Within r2SCAN, tetragonal BaMoO$_4$ is found to have an electron Fröhlich coupling constant of 6.47, a Fröhlich α (holes) of 7.85 and a mean LO phonon frequency ω$_{LO}$ of 40 meV. Y6NiRh5 in Cmmm was studied in r2SCAN, where its unscreened Drude plasma frequency ħω_p equals 3.86 eV, its minimum unscreened ħω_p over polarizations equals 3.63 eV, its energy of the lowest plasmon mode equals 11.37 eV, its −Re(ε)/Im(ε) at a wavelength of 633 nm equals 0.52, its solar absorptance of an opaque sample equals 40 % and its daylight transmittance of a 10 nm film equals 46 %. NpPu$_2$F$_8$ in #12 was studied in r2SCAN, where its total DOS at the Fermi energy calculated with SOC equals 0.85 per eV per atom. SrMnPF in #129 was studied in HSE06, where its computed bandgap energy equals 1.91 eV. Within r2SCAN, Ca$_2$NbPt$_4$Ge$_3$ in #115 is found to have a real dielectric function ε$_1$(633 nm) of 4.3 and an absorptive part ε$_2$ of the complex permittivity for 633 nm light of 17. Within r2SCAN, Mo4C3Si in Pmm2 is found to have a computed bandgap energy of 0.00 eV. A (10$\bar{1}$0)-oriented surface of AgAlO$_2$ in #194 (AgO$_2$-terminated, with 2 Al beneath, from the bulk band edges) was studied in r2SCAN, where its valence band maximum below the vacuum level equals 5.81 eV. C$_8$H$_7$BrO$_2$ in #4 was studied in r2SCAN+rVV10, where its bromine electric field gradient (V$_{zz}$) equals 72.6 ×10²¹ V/m², its asymmetry parameter η of the Br EFG tensor equals 0.10, its Br quadrupolar coupling constant C$_Q$ (absolute value) equals 542 MHz and its highest ν$_{NQR}$(Br) equals 271 MHz.